Computed values

1. Ta6SeS (P4mm): r2SCAN+D4 unit cell volume 145.4 Å³, number of formula units Z 1
2. LiPt2Cu (Pmm2, no. 25): PBEsol unit cell volume 53.68 Å³, number of formula units Z 1
3. RuO2 (ruthenia) (P42/mnm, no. 136): PBEsol unit cell volume (6 atoms) 61.72 Å³
4. WVS4 (Cm, no. 8): vdW-DF-cx unit cell volume (Z = 2) 204.8 Å³
5. NiLi8 (I4/mmm): r2SCAN unit cell volume 303.8 Å³, number of formula units Z 2
6. Co5Fe3 (Cmmm, no. 65): PBEsol (remark: doubtful) unit cell volume (Z = 2) 173.2 Å³, volume per atom 10.82 Å³
7. LuCoC2 (Amm2, no. 38): r2SCAN+rVV10 unit cell volume (Z = 2) 89.36 Å³
8. Ti2Li (I4/mmm): PBEsol unit cell volume (Z = 2) 106.6 Å³, volume per atom 17.76 Å³
9. BeCd3Te4 (I-42m, no. 121): HSE06 unit cell volume (Z = 2) 504.1 Å³
10. PbZn2SnS4 (Pmmm, no. 47): r2SCAN unit cell volume 168.1 Å³, number of atoms in the cell 8
11. SrRh2Al3 (Cmcm): r2SCAN unit cell volume (24 atoms) 453.8 Å³, volume per atom 18.91 Å³
12. Hf2RuPd (Fm-3m): PBEsol unit cell volume (16 atoms) 273.9 Å³, volume per atom 17.12 Å³
13. La2PtSi (Amm2): r2SCAN unit cell volume 207.5 Å³, number of formula units Z 2, volume per atom 25.94 Å³
14. cubic titanium(IV) carbide: AM05 unit cell volume 78.90 Å³, number of atoms in the cell 8
15. LuIn (Pm-3m, no. 221): r2SCAN unit cell volume 49.44 Å³, number of atoms in the cell 2
16. Mo2RuAg (P4mm, no. 99): PBEsol unit cell volume (4 atoms) 61.38 Å³, volume per atom 15.34 Å³